Within r2SCAN, Mn4Si7 (P-4c2) (-1.6% uniaxial strain along [001]) (remark: doubtful) is found to have a mean electronic relative permittivity of 24.55 and a long-wavelength refractive index (mean over directions) of 4.955. Within SOGGA11, Sc2InAuO6 (P-1) is found to have a mean electronic relative permittivity of 5.607 and a long-wavelength refractive index (mean over directions) of 2.368. Cs2TaOI4Br (I4mm) was studied in r2SCAN, where its mean electronic relative permittivity equals 3.558 and its long-wavelength refractive index (mean over directions) equals 1.886. Within PBEsol, Mg2CdZnO4 (Pmmm) (remark: doubtful) is found to have a mean electronic relative permittivity of 4.649 and a long-wavelength refractive index (mean over directions) of 2.156. Within PBEsol, B3 calcia is found to have a mean electronic relative permittivity of 3.335, a long-wavelength refractive index (mean over directions) of 1.826 and a birefringence (extraordinary less ordinary index) of 0.000. As measured, CaO (Fm-3m) has an electronic permittivity of 3.28 (square of refractive index). As measured, CaO (cubic, Fm-3m) has a refractive index of 1.8396 (single crystal, at 589 nm, 298 K). Al2Si2O7 (C2/m) was studied in r2SCAN+D3(BJ)-ATM, where its mean electronic relative permittivity equals 2.890 and its long-wavelength refractive index (mean over directions) equals 1.700. Measurements on Al2Si2O7 (high-pressure phase) find a refractive index of 1.757 (at 589 nm, mean index, synthesised above about 100 kbar, possible OH content). Within r2SCAN, sodium chlorostannate (P-31m) is found to have a mean electronic relative permittivity of 2.849 and a long-wavelength refractive index (mean over directions) of 1.688. Ba2CaSnSeS3 (Pm) was studied in PBEsol, where its mean electronic relative permittivity equals 6.923 and its long-wavelength refractive index (mean over directions) equals 2.631. Within PBEsol, CaLi2SiSTe3 (Cm) (remark: doubtful) is found to have a mean electronic relative permittivity of 7.599 and a long-wavelength refractive index (mean over directions) of 2.757. Within PBEsol, Al3As2Sb (P63mc) (remark: doubtful) is found to have a mean electronic relative permittivity of 10.45, a mean lattice thermal conductivity at 300 K of 27.38 W/(m K), a lattice thermal conductivity across the c axis at 300 K of 32.08 W/(m K), a lattice thermal conductivity along the c axis at 300 K of 17.98 W/(m K), a mean lattice thermal conductivity at 300 K with a single isotope of each element of 27.66 W/(m K) and a long-wavelength refractive index (mean over directions) of 3.232. HgGa2S2Se2 (C2) (at 3 GPa) was studied in PBEsol (remark: doubtful), where its mean electronic relative permittivity equals 8.260 and its long-wavelength refractive index (mean over directions) equals 2.874. Within r2SCAN, NaCl-type barium monoxide (at 4 GPa) is found to have a mean electronic relative permittivity of 3.921, a long-wavelength refractive index (mean over directions) of 1.980 and a birefringence (extraordinary less ordinary index) of 0.000. When BaO (Fm-3m) at ambient pressure is measured, the electronic permittivity is 4 (square of refractive index) and the refractive index is 1.98 (at 589 nm, made by fusion). Within N12, Al4SiO8 (C2/m) is found to have a mean electronic relative permittivity of 2.954 and a long-wavelength refractive index (mean over directions) of 1.719. When Al4SiO8 (2:1 mullite, Pbam) is measured, the refractive index is 1.66 (approximate average index). Sr3In4O9 (R32) was studied in r2SCAN, where its mean electronic relative permittivity equals 4.020, its long-wavelength refractive index (mean over directions) equals 2.005 and its birefringence (extraordinary less ordinary index) equals 0.039. Within r2SCAN+D3(BJ), Li2InAlSe4 (I-4) is found to have a mean electronic relative permittivity of 5.010, a long-wavelength refractive index (mean over directions) of 2.238 and a birefringence (extraordinary less ordinary index) of 0.060. Within EV93, Cs3RbAu2Bi2 (Pm) (remark: doubtful) is found to have a mean electronic relative permittivity of 7.490 and a long-wavelength refractive index (mean over directions) of 2.737.